Within PBEsol, In4P3Bi (space group P-43m) is found to have a volume of the unit cell (Z = 1) of 225.5 Å³.
Within r²SCAN+D3(BJ), OsHBr2Cl4 (space group C2/m, no. 12) is found to have a unit cell volume of 393.6 Å³, a number of formula units Z of 2 and a volume per atom of 24.60 Å³.
Within r2SCAN, Li4Mn2P3 (space group Imm2) is found to have a unit cell volume of 290.9 Å³ and a number of atoms in the cell of 18.
intermetallic HfZrMo4 (space group F-43m, no. 216) was studied in PBEsol, where its unit-cell volume equals 424.2 Å³, its number of formula units Z equals 4 and its volume per atom equals 17.67 Å³.
Within SevenNet-0 (machine-learned potential), lanthanum niobium oxide (LaNb2O6) (space group C2/m, no. 12) is found to have a unit cell volume (Z = 2) of 267.7 Å³.
Within MACE-MPA-0 (machine-learned potential), lithium bismuth hafnium oxide (LiBiHf2O6) (space group P4/mmm, no. 123) is found to have a unit cell volume of 138.4 Å³ and a number of formula units Z of 1.
(PH4)(PO2F2) (space group Cmme, no. 67) was studied in r²SCAN+rVV10, where its conventional cell volume (40 atoms) equals 412.4 Å³ and its volume per atom equals 10.31 Å³.
Within r²SCAN+U, Cu3Fe2(SeO3)6 (space group P21/c, no. 14) is found to have a unit-cell volume (58 atoms) of 781.8 Å³ and a volume per atom of 13.48 Å³.
Within MACE-MPA-0 (machine-learned potential), TaVPt4Ni2 (space group C222) is found to have a unit cell volume (Z = 2) of 230.7 Å³.
Within vdW-DF2, LaPt2Zn2 (space group I4/mmm) is found to have a conventional cell volume (10 atoms) of 213.6 Å³ and a volume per atom of 21.36 Å³.
Pb2VO4 (space group I4/mmm) was studied in PBEsol, where its unit cell volume (14 atoms) equals 186.1 Å³ and its volume per atom equals 13.29 Å³.
Cu6I5Br (space group P3m1, no. 156) was studied in r²SCAN+D3, where its unit-cell volume (12 atoms) equals 304.7 Å³ and its volume per atom equals 25.39 Å³.
Within r2SCAN, CsLiMoO4 (space group F-43m) is found to have a conventional cell volume of 595.8 Å³, a number of atoms in the cell of 28 and a volume per atom of 21.28 Å³.
Within r2SCAN, Ag3RuCl2F6 (space group C2/m) is found to have a unit-cell volume (24 atoms) of 412.3 Å³.
magnesium lanthanum yttrium oxide (MgLaYO4) (space group I4mm, no. 107) was studied in SevenNet-0 (machine-learned potential), where its conventional cell volume (Z = 2) equals 183.9 Å³ and its volume per atom equals 13.13 Å³.
La6O6SeS2 (space group P-31m) was studied in r2SCAN, where its cell volume V equals 301.8 Å³ and its number of formula units Z equals 1.